Simulation summary

[r2SCAN meta-GGA] ordered Ba₀.₅Ca₀.₅TiO₃ (space group Pmm2): volume of the conventional unit cell = 122.8 Å³, number of atoms in the cell = 10, volume per atom = 12.28 Å³
[HISS] In₃Hg₂Ag₃Se₈ (space group P-4): volume of the conventional unit cell = 449.2 Å³, number of formula units Z = 1
[r2SCAN meta-GGA] AuMgO₂ (space group R-3m): volume of the conventional unit cell (hexagonal axes, 12 atoms) = 145.3 Å³, volume per atom = 12.11 Å³
[PET-OMat-S (machine-learned potential)] Al₂CoLa (space group Cmmm): volume of the conventional unit cell = 325.3 Å³, number of formula units Z = 4